crystal; space group; theory; remark; result
Ba2FeTaO6; P4/mmm; GGA-PBE; not the ground state; "volume of the unit cell (10 atoms) 137.4 Å³; volume per atom 13.74 Å³"
diantimony pentoxide; C2/c, no. 15; SevenNet-0 (machine-learned potential); -; volume of the conventional unit cell (Z = 4) 337.3 Å³
C3 Ge1 Sn1; R3̄m, no. 166; SCAN+rVV10; -; "volume of the unit cell (hexagonal axes) 376.4 Å³; number of atoms in the cell 30"
Al3 C5 Hf3; R3m, no. 160; r²SCAN; -; "conventional cell volume (hexagonal axes) 393.7 Å³; number of atoms in the cell 33; volume per atom 11.93 Å³"
Ti2FeCoSb2; R3m; GGA-PBEsol; -; "unit cell volume (hexagonal axes) 299.2 Å³; number of atoms in the cell 18"
Al1 Na1 Sb2 Zn1; I4̄m2, no. 119; HSEsol; -; "unit cell volume 263.0 Å³; number of atoms in the cell 10"
CrB-type scandium monosilicide; -; CHGNet 0.3.0 (machine-learned potential); -; cell volume V (Z = 4) 146.3 Å³
Cl3 Cu1 Mn1; R3̄, no. 148; GGA-PBEsol; -; "cell volume V (hexagonal axes) 636.3 Å³; number of formula units Z 6"
Hf2SiGeO8; Cmmm; GGA-PBEsol; -; "unit-cell volume 252.0 Å³; number of formula units Z 2; volume per atom 10.50 Å³"
ordered Cs₀.₅Rb₀.₅Ti₂CP; I4mm, no. 107; r²SCAN; -; "volume of the conventional unit cell 480.0 Å³; number of atoms in the cell 20; volume per atom 24.00 Å³"
LaAgIn2; Cmcm; r²SCAN; -; unit cell volume (16 atoms) 402.6 Å³
In3Ga4P2As5; R3m; r²SCAN; -; "cell volume V (hexagonal axes) 1026 Å³; number of atoms in the cell 42; volume per atom 24.43 Å³"
Hf1 Rh2 Zn1; Fm3̄m, no. 225; rVV10; -; cell volume V (16 atoms) 252.7 Å³
Cu6 Mo1 Zr1; Pmm2, no. 25; EAM (force field); -; "cell volume V (8 atoms) 106.6 Å³; volume per atom 13.33 Å³"
Ag1 Cu2 Ni9; C2/m, no. 12; r²SCAN; -; "unit-cell volume (24 atoms) 269.4 Å³; volume per atom 11.23 Å³"
As2 Ba1 Cu1 Zn1; I4̄m2, no. 119; r2SCAN+rVV10; -; "volume of the unit cell 214.7 Å³; number of atoms in the cell 10; volume per atom 21.47 Å³"
Co4 La1 P4 Y1; C2/m, no. 12; GGA-PBE; -; "unit cell volume 294.2 Å³; number of formula units Z 2"
Au1 B1; Fmmm, no. 69; GGA-PBEsol; -; cell volume (Z = 8) 225.8 Å³
Si1 Sm2 Zn1; P4/mmm, no. 123; SevenNet-0 (machine-learned potential); -; "unit-cell volume (4 atoms) 93.34 Å³; volume per atom 23.33 Å³"
NaLaSe2; R-3m; r2SCAN+rVV10; -; "unit-cell volume (hexagonal axes, 12 atoms) 336.5 Å³; volume per atom 28.04 Å³"
Hf1 La1 O5 Sc1; C2/m, no. 12; r²SCAN; -; "unit cell volume 433.3 Å³; number of formula units Z 4; volume per atom 13.54 Å³"
C1 Cd1 Ti2; R3m, no. 160; r2SCAN+SOC; -; "cell volume (hexagonal axes) 179.3 Å³; number of formula units Z 3; volume per atom 14.94 Å³"
B4 Hf1 W3; Pmm2, no. 25; r²SCAN; -; "unit cell volume (Z = 1) 86.81 Å³; volume per atom 10.85 Å³"
ordered Mg₀.₂₅Zn₀.₇₅O; P4̄3m, no. 215; GGA-PBE; -; "unit cell volume 98.63 Å³; number of atoms in the cell 8"